{"formula": "Hg1 O6 Ta2", "sg": "Pbcn", "xc": "r2SCAN", "unit cell volume (36 atoms) [Å³]": 467.3}
{"formula": "Al1 As1 Ge1 Sr2", "sg": "P21/m", "xc": "PET-OMat-S (machine-learned potential)", "conventional cell volume (10 atoms) [Å³]": 302.0, "volume per atom [Å³]": 30.20}
{"formula": "Ba1 Ni2 Pb1", "sg": "P4mm", "xc": "r2SCAN", "conventional cell volume (Z = 3) [Å³]": 277.3}
{"formula": "Ac1 Ga1 In1", "sg": "P63mc", "xc": "r2SCAN+rVV10", "unit cell volume (6 atoms) [Å³]": 172.6}
{"formula": "Al1 In1 N5 Sc3", "sg": "I4mm", "xc": "PET-MAD-S 1.6 (machine-learned potential)", "cell volume V [Å³]": 221.6, "number of formula units Z": 2}
{"formula": "Ga4 Sr1 Y1", "sg": "I-4m2", "xc": "OFR2", "volume of the conventional unit cell [Å³]": 265.8, "number of formula units Z": 2}
{"formula": "Hf1 Li2 Pb2 Rh2 Ti1", "sg": "P-4m2", "xc": "PBEsol+SOC", "unit cell volume (8 atoms) [Å³]": 129.9}
{"formula": "Cr1 Ir1 Mn2", "sg": "Fm-3m", "xc": "PET-OMat-S (machine-learned potential)", "cell volume V (Z = 4) [Å³]": 214.4}
{"formula": "In1 N3 Sc2", "sg": "Cmcm", "xc": "r2SCAN", "unit cell volume [Å³]": 283.5, "number of formula units Z": 4}
{"formula": "Ce1 Nb4 Ru5", "sg": "P4/m", "xc": "PBE", "unit cell volume [Å³]": 168.5, "number of atoms in the cell": 10}
{"formula": "Hf1 Sn2", "sg": "Cmcm", "xc": "LDA", "cell volume V (12 atoms) [Å³]": 260.4}
{"formula": "Br6 K2 Na1 Pu1", "sg": "P21/c", "xc": "r2SCAN+U", "volume of the unit cell (20 atoms) [Å³]": 682.4, "volume per atom [Å³]": 34.12}